Simulation summary

Formula; Symmetry; Functional; Remark; K/μ; Longitudinal acoustic velocity [km s⁻¹]; Shear-wave speed cs [km s⁻¹]; Mean sound speed [km s⁻¹]; ΘD [K]; Amorphous limit of the lattice thermal conductivity [W/m·K]
Ca3IrSi3; Cmcm; r2SCAN; metallic, and in good metals electrons carry most of the heat; 1.57; 5.69; 3.34; 3.70; 401; 0.91
Pd9Ca2Sr; R-3m; r2SCAN; metallic, and in good metals electrons carry most of the heat; 2.76; 4.47; 2.21; 2.48; 279; 0.70
paramelaconite (Cu4O3); -; r2SCAN; -; 6.05; 5.30; 1.95; 2.22; 290; 0.99
In6PdCa; P4/mmm; r2SCAN; metallic, and in good metals electrons carry most of the heat; 2.99; 3.41; 1.64; 1.84; 187; 0.43
Co2NiAl4; R-3m; r2SCAN; metallic, and in good metals electrons carry most of the heat; 1.58; 7.43; 4.35; 4.82; 616; 1.6
YCrS3; Pnma; r2SCAN; -; 1.90; 6.13; 3.41; 3.80; 423; 1.0
WSc6Te2; P-62m; r2SCAN; metallic, and in good metals electrons carry most of the heat; 1.72; 4.59; 2.63; 2.92; 306; 0.68
La5As4Se; I4/mmm; r2SCAN+rVV10; metallic, and in good metals electrons carry most of the heat; 1.67; 4.64; 2.67; 2.97; 287; 0.59